{"compound": "ZrIrSn intermetallic", "space_group": "P6̄2c, hexagonal", "method": "PET-MAD (a learned potential that was trained on r2SCAN), at its own relaxed structure and not DFT's", "energy of formation [eV/atom]": -0.83}
{"compound": "In₂Ba₂AsP", "space_group": "Pmn2₁, orthorhombic", "method": "PBEsol+D3", "remark": "doubtful: it includes the strain energy of another functional's geometry", "energy of formation [eV/atom]": -0.82}
{"compound": "NbO-type MoN", "method": "r2SCAN meta-GGA", "energy of formation [eV/atom]": -0.44, "measured": "MoN (phase not stated): formation enthalpy = -70 kJ/mol"}
{"compound": "SrSn₂ intermetallic", "space_group": "I4₁/amd, tetragonal", "method": "HSE06 hybrid DFT", "remark": "doubtful: it includes the strain energy of another functional's geometry", "energy of formation [eV/atom]": -0.42}